First-principles data

r2SCAN+rVV10 predicts that trigonal Nb2SiS6 (P-3m1) has a unit-cell volume (9 atoms) of 172.1 Å³.
DFT-PBE gives CdZnS2 (Pmn21) a unit-cell volume (8 atoms) of 184.1 Å³.
DFT-PBEsol gives monoclinic Zn3SSe2 (Cc) a unit-cell volume (24 atoms) of 509.9 Å³.
PET-OMat-S+D3(BJ) (machine-learned potential) predicts that CsAgS3 (C2/c) has a unit-cell volume of 542.6 Å³ and a number of atoms in the cell of 20.
DFT-r2SCAN gives monoclinic Na2Ga2SeTe3 (C2) a unit-cell volume of 508.7 Å³ and a number of atoms in the cell of 16.
RPBE predicts that In5GaAs5Sb (P3m1) has a unit-cell volume of 369.5 Å³ and a number of atoms in the cell of 12.
DFT-PBEsol predicts that MgNiFe4O8 (R3m) (remark: doubtful: the cells may be in different spin or electronic states, so their differences needn't come from the stated change) has a unit-cell volume (hexagonal axes, 42 atoms) of 400.3 Å³ and a volume per atom of 9.530 Å³.
DFT-PBEsol gives triclinic Fe3Al2Si3 (P-1) a unit-cell volume of 191.0 Å³ and a number of formula units Z of 2.